We ran r2SCAN + SOC on trigonal MoW$_2$S$_6$ (No. 156) (remark: The undoped crystal's own electrons and holes change the coefficient by 10 μV/K or more up to 10¹⁸ per cm³ at 900 K, and the second set's often at heavier doping and lower temperature too. Those values hang on the gap, and on giving electrons and holes the same relaxation time. r2SCAN usually makes a gap too narrow. HSE06 gives these bands a gap of 1.35 eV) and found that its undoped Seebeck coefficient with scattering by density of states (600 K) is 268 μV/K and its undoped Seebeck coefficient with scattering by density of states (900 K) is 300 μV/K.
We ran r2SCAN + SOC on Ba2ZrS4 (I4/mmm) (remark: The undoped crystal's own electrons and holes change the coefficient by 10 μV/K or more up to 10¹⁹ per cm³ at 900 K, and the second set's often at heavier doping and lower temperature too. Those values, of which some even have their sign reversed, hang on the gap, and on giving electrons and holes the same relaxation time. r2SCAN usually makes a gap too narrow. HSE06 gives these bands a gap of 1.35 eV) and found that its undoped Seebeck coefficient with scattering by density of states (600 K) is -785 μV/K and its undoped Seebeck coefficient with scattering by density of states (900 K) is -542 μV/K.
We ran HSE06 + SOC on orthorhombic AuNa$_2$As (No. 63) and found that its undoped Seebeck coefficient with scattering by density of states (600 K) is -561 μV/K and its undoped Seebeck coefficient with scattering by density of states (900 K) is -393 μV/K.
When YSb3S6 (P21/m) is calculated with r2SCAN + SOC (remark: The undoped crystal's own electrons and holes change the coefficient by 10 μV/K or more up to 10¹⁸ per cm³ at 900 K, and the second set's often at heavier doping and lower temperature too. Those values hang on the gap, and on giving electrons and holes the same relaxation time. r2SCAN usually makes a gap too narrow. HSE06 gives these bands a gap of 1.49 eV), the undoped Seebeck coefficient with scattering by density of states (600 K) is -546 μV/K and the undoped Seebeck coefficient with scattering by density of states (900 K) is -365 μV/K.
We ran r2SCAN + SOC on Mo2SeS3 (P-6m2) (remark: The undoped crystal's own electrons and holes change the coefficient by 10 μV/K or more up to 10¹⁹ per cm³ at 900 K, and the second set's often at heavier doping and lower temperature too. Those values hang on the gap, and on giving electrons and holes the same relaxation time. r2SCAN usually makes a gap too narrow) and found that its undoped Seebeck coefficient with scattering by density of states (900 K) is 65 μV/K.
We ran r2SCAN + SOC on monoclinic AuNaSe$_2$ (No. 14) (remark: The undoped crystal's own electrons and holes change the coefficient by 10 μV/K or more up to 10¹⁹ per cm³ at 900 K, and the second set's often at heavier doping and lower temperature too. Those values hang on the gap, and on giving electrons and holes the same relaxation time. r2SCAN usually makes a gap too narrow. HSE06 gives these bands a gap of 1.56 eV) and found that its undoped Seebeck coefficient with scattering by density of states (600 K) is -275 μV/K and its undoped Seebeck coefficient with scattering by density of states (900 K) is -317 μV/K.
We ran r2SCAN + SOC on BaSrPdO3 (C2/m) (remark: The undoped crystal's own electrons and holes change the coefficient by 10 μV/K or more up to 10¹⁹ per cm³ at 600 K and up to 10²⁰ at 900 K, and the second set's often at heavier doping and lower temperature too. Those values, of which some even have their sign reversed, hang on the gap, and on giving electrons and holes the same relaxation time. r2SCAN usually makes a gap too narrow. HSE06 gives these bands a gap of 2.01 eV) and found that its undoped Seebeck coefficient with scattering by density of states (300 K) is -879 μV/K, its undoped Seebeck coefficient with scattering by density of states (600 K) is -504 μV/K and its undoped Seebeck coefficient with scattering by density of states (900 K) is -373 μV/K.
We ran r2SCAN + SOC on BaSmCuS3 (Cmcm) and found that its undoped Seebeck coefficient with scattering by density of states (900 K) is -754 μV/K.
When orthorhombic AuLaBaTe$_2$S (No. 63) is calculated with r2SCAN + SOC (remark: The undoped crystal's own electrons and holes change the coefficient by 10 μV/K or more up to 10¹⁸ per cm³ at 900 K, and the second set's often at heavier doping and lower temperature too. Those values hang on the gap, and on giving electrons and holes the same relaxation time. r2SCAN usually makes a gap too narrow), the undoped Seebeck coefficient with scattering by density of states (600 K) is -93 μV/K and the undoped Seebeck coefficient with scattering by density of states (900 K) is -128 μV/K.
When wurtzite-stannite CdCu$_2$SiS$_4$ is calculated with r2SCAN + SOC, the undoped Seebeck coefficient with scattering by density of states (900 K) is -792 μV/K.
We ran HSE06 + SOC on trigonal Zn$_2$CaP$_2$ (No. 164) and found that its undoped Seebeck coefficient with scattering by density of states (900 K) is 166 μV/K.
When monoclinic NbScS$_4$ (No. 12) is calculated with HSE06 + SOC, the undoped Seebeck coefficient with scattering by density of states (300 K) is -436 μV/K, the undoped Seebeck coefficient with scattering by density of states (600 K) is -190 μV/K and the undoped Seebeck coefficient with scattering by density of states (900 K) is -112 μV/K.
When orthorhombic BiAgK$_2$ (No. 63) is calculated with r2SCAN + SOC (remark: The undoped crystal's own electrons and holes change the coefficient by 10 μV/K or more up to 10¹⁸ per cm³ at 900 K, and the second set's often at heavier doping and lower temperature too. Those values hang on the gap, and on giving electrons and holes the same relaxation time. r2SCAN usually makes a gap too narrow. HSE06 gives these bands a gap of 1.12 eV), the undoped Seebeck coefficient with scattering by density of states (600 K) is -828 μV/K and the undoped Seebeck coefficient with scattering by density of states (900 K) is -542 μV/K.
We ran HSE06 + SOC on Ir3Ge7 (Im-3m) and found that its undoped Seebeck coefficient with scattering by density of states (300 K) is -35 μV/K, its undoped Seebeck coefficient with scattering by density of states (600 K) is -24 μV/K and its undoped Seebeck coefficient with scattering by density of states (900 K) is -17 μV/K.
When PdSb2 (Pa-3) is calculated with HSE06 + SOC, the undoped Seebeck coefficient with scattering by density of states (300 K) is 7 μV/K, the undoped Seebeck coefficient with scattering by density of states (600 K) is 11 μV/K and the undoped Seebeck coefficient with scattering by density of states (900 K) is 11 μV/K.
When orthorhombic SbSeI (No. 62) is calculated with HSE06 + SOC, the undoped Seebeck coefficient with scattering by density of states (900 K) is -969 μV/K.
We ran r2SCAN + SOC on hexagonal GaMgTm (No. 189) (remark: The undoped crystal's own electrons and holes change the coefficient by 10 μV/K or more up to 10²⁰ per cm³ at 300 K, up to 10²¹ at 600 K and up to 10²¹ at 900 K, and the second set's often at heavier doping and lower temperature too. Those values, of which some even have their sign reversed, hang on the overlap, and on giving electrons and holes the same relaxation time. r2SCAN can close a real gap. In the DFT code and without spin-orbit coupling, HSE06 gives these bands no gap) and found that its undoped Seebeck coefficient with scattering by density of states (300 K) is 9 μV/K, its undoped Seebeck coefficient with scattering by density of states (600 K) is 11 μV/K and its undoped Seebeck coefficient with scattering by density of states (900 K) is 8 μV/K.
When Li8Pb3 (R-3m) is calculated with HSE06 + SOC, the undoped Seebeck coefficient with scattering by density of states (900 K) is -4 μV/K.
We ran HSE06 + SOC on ZnY$_2$Se$_4$ spinel and found that its undoped Seebeck coefficient with scattering by density of states (600 K) is -754 μV/K and its undoped Seebeck coefficient with scattering by density of states (900 K) is -516 μV/K.
When monoclinic HgCu$_2$SiSe$_3$S (No. 8) is calculated with r2SCAN + SOC (remark: The undoped crystal's own electrons and holes change the coefficient by 10 μV/K or more up to 10¹⁹ per cm³ at 600 K and up to 10²⁰ at 900 K, and the second set's often at heavier doping and lower temperature too. Those values, of which some even have their sign reversed, hang on the gap, and on giving electrons and holes the same relaxation time. r2SCAN usually makes a gap too narrow. HSE06 gives these bands a gap of 1.05 eV), the undoped Seebeck coefficient with scattering by density of states (300 K) is -571 μV/K, the undoped Seebeck coefficient with scattering by density of states (600 K) is -265 μV/K and the undoped Seebeck coefficient with scattering by density of states (900 K) is -166 μV/K.
We ran HSE06 + SOC on WMoSe4 (P-3m1) and found that its undoped Seebeck coefficient with scattering by density of states (900 K) is 479 μV/K.
When perovskite ZrCaS$_3$ (No. 62) is calculated with r2SCAN + SOC, the undoped Seebeck coefficient with scattering by density of states (900 K) is 322 μV/K.
We ran HSE06 + SOC on Ag3AsO4 (P-43n) and found that its undoped Seebeck coefficient with scattering by density of states (900 K) is -670 μV/K.
We ran HSE06 + SOC on SrLaCuTe2S (Cmcm) and found that its undoped Seebeck coefficient with scattering by density of states (600 K) is -143 μV/K and its undoped Seebeck coefficient with scattering by density of states (900 K) is -225 μV/K.
When orthorhombic Ge$_2$S$_3$ (No. 62) is calculated with HSE06 + SOC, the undoped Seebeck coefficient with scattering by density of states (600 K) is 246 μV/K and the undoped Seebeck coefficient with scattering by density of states (900 K) is 109 μV/K.
We ran r2SCAN + SOC on α-Nb$_2$C (No. 62) (remark: The undoped crystal's own electrons and holes change the coefficient by 10 μV/K or more up to 10²¹ per cm³ at 300 K, up to 10²¹ at 600 K and up to 10²¹ at 900 K, and the second set's often at heavier doping and lower temperature too. Those values, of which some even have their sign reversed, hang on the overlap, and on giving electrons and holes the same relaxation time. r2SCAN can close a real gap) and found that its undoped Seebeck coefficient with scattering by density of states (300 K) is -31 μV/K, its undoped Seebeck coefficient with scattering by density of states (600 K) is -53 μV/K and its undoped Seebeck coefficient with scattering by density of states (900 K) is -59 μV/K.
When orthorhombic PdCs$_2$As$_2$ (No. 63) is calculated with r2SCAN + SOC (remark: The undoped crystal's own electrons and holes change the coefficient by 10 μV/K or more up to 10¹⁹ per cm³ at 900 K, and the second set's often at heavier doping and lower temperature too. Those values hang on the gap, and on giving electrons and holes the same relaxation time. r2SCAN usually makes a gap too narrow. HSE06 gives these bands a gap of 1.40 eV), the undoped Seebeck coefficient with scattering by density of states (600 K) is -456 μV/K and the undoped Seebeck coefficient with scattering by density of states (900 K) is -356 μV/K.
When orthorhombic Ag$_3$LiO$_2$ (No. 72) is calculated with HSE06 + SOC, the undoped Seebeck coefficient with scattering by density of states (900 K) is -401 μV/K.
When parkerite-type Bi$_2$Rh$_3$S$_2$ is calculated with r2SCAN + SOC (remark: The undoped crystal's own electrons and holes change the coefficient by 10 μV/K or more up to 10²¹ per cm³ at 300 K, up to 10²¹ at 600 K and up to 10²¹ at 900 K, and the second set's often at heavier doping and lower temperature too. Those values, of which some even have their sign reversed, hang on the overlap, and on giving electrons and holes the same relaxation time. r2SCAN can close a real gap), the undoped Seebeck coefficient with scattering by density of states (300 K) is -4 μV/K, the undoped Seebeck coefficient with scattering by density of states (600 K) is -14 μV/K and the undoped Seebeck coefficient with scattering by density of states (900 K) is -18 μV/K.
When hexagonal AlTe (No. 194) is calculated with HSE06 + SOC, the undoped Seebeck coefficient with scattering by density of states (900 K) is 505 μV/K.
When orthorhombic CdNaAs (No. 62) is calculated with HSE06 + SOC, the undoped Seebeck coefficient with scattering by density of states (300 K) is -207 μV/K, the undoped Seebeck coefficient with scattering by density of states (600 K) is -96 μV/K and the undoped Seebeck coefficient with scattering by density of states (900 K) is -69 μV/K.
When monoclinic Sn$_2$K$_2$S$_5$ (No. 15) is calculated with r2SCAN + SOC, the undoped Seebeck coefficient with scattering by density of states (900 K) is -914 μV/K.